[r2SCAN+rVV10] Sc2PTe2 (space group R-3m): band centre from the Fermi level (filled shells, Te 5p) = -1.85 eV
[r2SCAN] Sc4BiP3 (space group P63/mmc): band centre from the Fermi level (filled shells, P 3p) = -3.05 eV
[r2SCAN+rVV10] La4GeSbSe2 (space group P2/m): band centre from the Fermi level (filled shells, Ge 4p) = -1.28 eV, electrons per atom (filled shells, Sb 5s) = 1.4, band centre from the Fermi level (filled shells, Sb 5s) = -9.11 eV, electrons per atom (filled shells, Sb 5p) = 3.7, band centre from the Fermi level (filled shells, Sb 5p) = -2.25 eV, electrons per atom (filled shells, Se 4p) = 4.6
[r2SCAN+rVV10] La4SbAs2P (space group P2/m): band centre from the Fermi level (filled shells, P 3p) = -1.61 eV